[r2SCAN+rVV10] C22H23ClN2O3 in P1: formation energy from the elements = -0.10 eV atom⁻¹
[r2SCAN] Cu2Pd5Te in I4/mmm (remark: metallic, and in good metals electrons carry most of the heat): B/G ratio = 3.48, longitudinal sound velocity = 4.49 km/s, transverse sound velocity = 2.05 km/s, average sound velocity = 2.31 km/s, θ_Debye = 279 K, minimal lattice thermal conductivity (k_min) = 0.79 W/mK
[r2SCAN+rVV10] C15H10BrClO in P-1: Vzz(O) = -17.3 ×10²¹ V/m², quadrupole asymmetry parameter for oxygen = 0.14, absolute value of eQV_zz/h at the oxygen nucleus = 10.7 MHz, frequency of the uppermost O NQR line = 3.20 MHz, Vzz(Br) = 73.7 ×10²¹ V/m², quadrupole asymmetry parameter for bromine = 0.11
[r2SCAN with hybrid band edges] 4H-SiC channel with an a-MgSiO3 dielectric (remark: a learned potential made the glass): valence band discontinuity (hole barrier) = 2.814 eV
[r2SCAN+rVV10] Cc Cu2SiS3(010) covered by Cc Cu2GeS3(010), fit 2: ideal work of separation (W_sep) = 1.30 J/m2, minimum atom–atom distance between film and substrate = 2.21 angstrom, interfacial dipole = -0.0576 eV
[HSE06] half-Heusler LiCdP in F-43m: formation energy from the elements = -0.55 eV atom⁻¹
[r2SCAN with HSE06 band edges] Ba3As2P4O16 in C2/c, point defect C_O, Wyckoff position 8f (0.16, 0.43, 0.34), at the chemical potential limit most favorable to the defect: defect formation energy at the valence band maximum (q = +2) = 0.40 eV, defect formation energy at the valence band maximum (q = +1) = 1.82 eV, defect formation energy at the valence band maximum (q = 0) = 4.43 eV, defect formation energy at the valence band maximum (q = -1) = 7.72 eV, defect formation energy at the valence band maximum (q = -2) = 11.77 eV
[r2SCAN+rVV10] K2Si2S5 in C2/c: formation energy from the elements = -1.17 eV atom⁻¹